First-principles data

ScPo (space group P63/mmc) | r2SCAN | cell volume (Z = 2): 113.2 Å³ | volume per atom: 28.31 Å³
trigonal Na₂NiO₂ (space group P3̄m1) | r2SCAN | cell volume (Z = 1): 71.61 Å³
hexagonal Al₅C₃N (space group P6₃/mmc) | PBEsol | cell volume (18 atoms): 200.2 Å³
rhombohedral CN₂Zn (space group R3̄m) | r2SCAN | cell volume (hexagonal axes, 12 atoms): 127.2 Å³ | volume per atom: 10.60 Å³
trigonal Nb₆O₁₁Si₂ (space group P3̄m1) | r2SCAN | cell volume: 216.8 Å³ | number of atoms in the cell: 19
trigonal AlAs₃In₃N (space group P3m1) | vdW-DF | cell volume (8 atoms): 208.7 Å³
tetragonal Hf₅N₆Ti (space group P4/mmm) | AM05 | cell volume (Z = 1): 133.6 Å³ | volume per atom: 11.13 Å³
orthorhombic B₂CoNi (space group Amm2) | HSE12s | cell volume (Z = 2): 60.41 Å³
monoclinic As₂BaGa₂ (space group P2₁/c) | PBEsol | cell volume (Z = 4): 506.5 Å³ | volume per atom: 25.33 Å³
hexagonal Be₃Co₂Hf (space group P6/mmm) | PBE | cell volume: 66.30 Å³ | number of atoms in the cell: 6
Bi4SSeTe4 (space group R3m) | rev-vdW-DF2 | cell volume (hexagonal axes): 962.9 Å³ | number of formula units Z: 3
cubic AlCuIrNi (space group F4̄3m) | PBEsol | cell volume: 196.3 Å³ | number of formula units Z: 4
Ba6Al4(B6O13)(B6O14)(BO3)2 (space group P-1) | r2SCANh | cell volume: 1424 Å³ | number of atoms in the cell: 114
HfTiVN4 (space group Cmc21) | PBEsol | cell volume: 273.8 Å³ | number of formula units Z: 4
tetragonal Al₂CaSi₂ (space group P4/nmm) | BEEF-vdW | cell volume (Z = 2): 200.6 Å³
Mn2CoS6 (space group C2/m) | rVV10 | cell volume (18 atoms): 319.1 Å³ | volume per atom: 17.73 Å³
rock salt BaS | PBEsol | cell volume (8 atoms): 253.8 Å³ | volume per atom: 31.72 Å³
tetragonal MgO₆Zn₅ (space group P4̄m2) | MACE-MPA-0+D3(BJ) (machine-learned potential) | cell volume: 178.9 Å³ | number of formula units Z: 1
orthorhombic CoPd₅ (space group Cmmm) | PET-OMat-S (machine-learned potential) | cell volume: 176.5 Å³ | number of formula units Z: 2
tetragonal CuNiV₂ (space group P4/mmm) | PBEsol | cell volume: 47.04 Å³ | number of formula units Z: 1
rhombohedral CuOScTe (space group R3̄m) | r2SCAN | cell volume (hexagonal axes): 408.2 Å³ | number of atoms in the cell: 24 | volume per atom: 17.01 Å³
NaLiAu2Br4 (space group P2/m) | PET-OMat-S (machine-learned potential) | cell volume: 255.1 Å³ | number of formula units Z: 1 | volume per atom: 31.89 Å³
trigonal B₄CaN₂OSc₄ (space group P3̄m1) | PBEsol | cell volume (24 atoms): 261.4 Å³ | volume per atom: 10.89 Å³
spinel In₂S₄Zn | PBE | cell volume: 1240 Å³ | number of atoms in the cell: 56
orthorhombic AgY (space group Cmcm) | HSE06 | cell volume (Z = 4): 199.6 Å³
In2SeS (space group P3m1) | MACE-MPA-0+D3(BJ) (machine-learned potential) | cell volume: 229.4 Å³ | number of atoms in the cell: 8
orthorhombic H₃KS (space group Pmc2₁) | r2SCAN+rVV10 | cell volume (10 atoms): 193.3 Å³
L12 Pt₃Zn | PBEsol | cell volume (4 atoms): 58.16 Å³
cubic NbV₄Zr (space group F4̄3m) | r2SCAN | cell volume: 377.1 Å³ | number of atoms in the cell: 24
monoclinic Ba₂S₄Si (space group P2₁/m) | HSE06 | cell volume: 384.4 Å³ | number of atoms in the cell: 14
tetragonal In₃MoZr₄ (space group P4/mmm) | r2SCAN | cell volume (8 atoms): 171.4 Å³ | volume per atom: 21.43 Å³
orthorhombic GaN₅Zr₃ (space group Pbam) | r2SCAN | cell volume (36 atoms): 470.2 Å³